DFT results

r²SCAN+rVV10 shifted to the HSE06 gap gives TlYGeS₄ (P2₁/m, #11) a long-wavelength refractive index of 2.46, an optical permittivity ε_opt of 6.04, a RI at 589 nm of 2.59, an optical anisotropy Δn in the long-wavelength limit of 0.098, a 589 nm birefringence of 0.108 and an Abbe number of 14.
r²SCAN shifted to the HSE06 gap predicts that LaGdZr₂O₇ (Imma, #74) has a long-wavelength refractive index of 2.04, an optical permittivity ε_opt of 4.15, a RI at 589 nm of 2.08, an optical anisotropy Δn in the long-wavelength limit of 0.001, a 589 nm birefringence of 0.001 and an Abbe number of 39.
r²SCAN shifted to the HSE06 gap predicts that Re₂P₅ (P-1, #2) has a long-wavelength refractive index of 3.91, an optical permittivity ε_opt of 15.3, a RI at 589 nm of 4.55, an optical anisotropy Δn in the long-wavelength limit of 0.159, a 589 nm birefringence of 0.230 and an optical absorption edge at 1 μm⁻¹ (direct transitions only) of 1.56 eV.
r²SCAN shifted to the HSE06 gap gives FrRbSO₄ (P3m1, #156) a long-wavelength refractive index of 1.59, an optical permittivity ε_opt of 2.52, a RI at 589 nm of 1.60, an optical anisotropy Δn in the long-wavelength limit of 0.004, a 589 nm birefringence of 0.004 and an Abbe number of 75.
r²SCAN+rVV10 shifted to the HSE06 gap predicts that Cs₃Y₃USe₈ (R-3m, #166) has a long-wavelength refractive index of 2.14, an optical permittivity ε_opt of 4.57, a RI at 589 nm of 2.24, an optical anisotropy Δn in the long-wavelength limit of 0.131, a 589 nm birefringence of 0.202 and an optical absorption edge at 1 μm⁻¹ (direct transitions only) of 2.43 eV.
r²SCAN+rVV10 shifted to the HSE06 gap predicts that C₁₄H₁₉NO (P2₁, #4) has a long-wavelength refractive index of 1.68, an optical permittivity ε_opt of 2.81, a RI at 589 nm of 1.70, an optical anisotropy Δn in the long-wavelength limit of 0.115, a 589 nm birefringence of 0.129 and an Abbe number of 34.
r²SCAN+rVV10 shifted to the HSE06 gap predicts that Au₂In₂Se₃S (C2, #5) has a long-wavelength refractive index of 2.80, an optical permittivity ε_opt of 7.82, a RI at 589 nm of 3.19, an optical anisotropy Δn in the long-wavelength limit of 0.143, a 589 nm birefringence of 0.238 and an optical absorption edge at 1 μm⁻¹ (direct transitions only) of 2.24 eV.
r²SCAN+rVV10 shifted to the HSE06 gap predicts that K2CdBr4 (P21) has a long-wavelength refractive index of 1.73, an optical permittivity ε_opt of 2.98, a RI at 589 nm of 1.76, an optical anisotropy Δn in the long-wavelength limit of 0.014, a 589 nm birefringence of 0.014 and an Abbe number of 29.
r²SCAN shifted to the HSE06 gap predicts that SmYO₂(O₂) (Cm, #8) has a long-wavelength refractive index of 1.93, an optical permittivity ε_opt of 3.73, a RI at 589 nm of 1.96, an optical anisotropy Δn in the long-wavelength limit of 0.128, a 589 nm birefringence of 0.138 and an Abbe number of 46.
r²SCAN shifted to the HSE06 gap with spin–orbit coupling gives PbSe3 (P21/m) a long-wavelength refractive index of 4.32, an optical permittivity ε_opt of 18.6, a RI at 589 nm of 4.09, an optical anisotropy Δn in the long-wavelength limit of 0.508, a 589 nm birefringence of 1.473 and an optical absorption edge at 1 μm⁻¹ (direct transitions only) of 0.56 eV.
r²SCAN shifted to the HSE06 gap predicts that Sr2NiH4 (Pmmn) has a long-wavelength refractive index of 2.37, an optical permittivity ε_opt of 5.61, a RI at 589 nm of 2.59, an optical anisotropy Δn in the long-wavelength limit of 0.265, a 589 nm birefringence of 0.016 and an optical absorption edge at 1 μm⁻¹ (direct transitions only) of 1.58 eV.
r²SCAN+rVV10 shifted to the HSE06 gap gives Ag₂HgGeTe₃S (Cm, #8) a long-wavelength refractive index of 3.31, an optical permittivity ε_opt of 10.9, a RI at 589 nm of 3.51, an optical anisotropy Δn in the long-wavelength limit of 0.477, a 589 nm birefringence of 0.596 and an optical absorption edge at 1 μm⁻¹ (direct transitions only) of 0.80 eV.
r²SCAN+rVV10 shifted to the HSE06 gap predicts that FrCuUSe₃ (Cmcm, #63) has a long-wavelength refractive index of 2.40, an optical permittivity ε_opt of 5.75, a RI at 589 nm of 2.64, an optical anisotropy Δn in the long-wavelength limit of 0.318, a 589 nm birefringence of 0.585 and an optical absorption edge at 1 μm⁻¹ (direct transitions only) of 2.34 eV.
r²SCAN+U shifted to the HSE06 gap gives HfMoO4 (C2/m) a long-wavelength refractive index of 2.32, an optical permittivity ε_opt of 5.38, a RI at 589 nm of 2.38, an optical anisotropy Δn in the long-wavelength limit of 0.351, a 589 nm birefringence of 0.295 and an optical absorption edge at 1 μm⁻¹ (direct transitions only) of 1.78 eV.
r²SCAN shifted to the HSE06 gap predicts that LiZr(CO₃)(PO₄) (P2₁, #4) has a long-wavelength refractive index of 1.57, an optical permittivity ε_opt of 2.48, a RI at 589 nm of 1.59, an optical anisotropy Δn in the long-wavelength limit of 0.041, a 589 nm birefringence of 0.042 and an Abbe number of 50.
r²SCAN shifted to the HSE06 gap predicts that CuCrHfS₄ (Imma, #74) has a long-wavelength refractive index of 3.11, an optical permittivity ε_opt of 9.66, a RI at 589 nm of 3.63, an optical anisotropy Δn in the long-wavelength limit of 0.110, a 589 nm birefringence of 0.456 and an optical absorption edge at 1 μm⁻¹ (direct transitions only) of 1.17 eV.
r²SCAN shifted to the HSE06 gap gives K3IO5 (P4/nmm) a long-wavelength refractive index of 1.67, an optical permittivity ε_opt of 2.77, a RI at 589 nm of 1.69, an optical anisotropy Δn in the long-wavelength limit of 0.087, a 589 nm birefringence of 0.099 and an Abbe number of 36.
r²SCAN shifted to the HSE06 gap with spin–orbit coupling gives Bi(BF4)3 (P63/m) a long-wavelength refractive index of 1.47, an optical permittivity ε_opt of 2.15, a RI at 589 nm of 1.48, an optical anisotropy Δn in the long-wavelength limit of 0.002, a 589 nm birefringence of 0.002 and an Abbe number of 59.
r²SCAN shifted to the HSE06 gap gives MgCd₂TeO₆ (P2₁/c, #14) a long-wavelength refractive index of 1.95, an optical permittivity ε_opt of 3.80, a RI at 589 nm of 1.99, an optical anisotropy Δn in the long-wavelength limit of 0.011, a 589 nm birefringence of 0.011 and an Abbe number of 35.
r²SCAN+rVV10 shifted to the HSE06 gap gives C₁₂H₁₃N₂O₈V (P-1, #2) a long-wavelength refractive index of 1.78, an optical permittivity ε_opt of 3.17, a RI at 589 nm of 1.83, an optical anisotropy Δn in the long-wavelength limit of 0.257, a 589 nm birefringence of 0.285 and an Abbe number of 25.
r²SCAN+rVV10 shifted to the HSE06 gap gives KPuSe₄ (P4/nbm, #125) a long-wavelength refractive index of 2.64, an optical permittivity ε_opt of 6.96, a RI at 589 nm of 2.73, an optical anisotropy Δn in the long-wavelength limit of 0.622, a 589 nm birefringence of 0.589 and an optical absorption edge at 1 μm⁻¹ (direct transitions only) of 1.80 eV.
r²SCAN+U shifted to the HSE06 gap gives K₂NiMo₂O₈ (Cmce, #64) a long-wavelength refractive index of 1.84, an optical permittivity ε_opt of 3.40, a RI at 589 nm of 1.89, an optical anisotropy Δn in the long-wavelength limit of 0.016, a 589 nm birefringence of 0.017 and an Abbe number of 28.
r²SCAN+rVV10 shifted to the HSE06 gap predicts that Rb₂Cd₂PdCl₈ (C2/m, #12) has a long-wavelength refractive index of 1.84, an optical permittivity ε_opt of 3.37, a RI at 589 nm of 1.88, an optical anisotropy Δn in the long-wavelength limit of 0.135, a 589 nm birefringence of 0.159 and an Abbe number of 27.
r²SCAN shifted to the HSE06 gap gives InTaF₆ (R-3m, #166) a long-wavelength refractive index of 1.66, an optical permittivity ε_opt of 2.75, a RI at 589 nm of 1.69, an optical anisotropy Δn in the long-wavelength limit of 0.030, a 589 nm birefringence of 0.034 and an Abbe number of 31.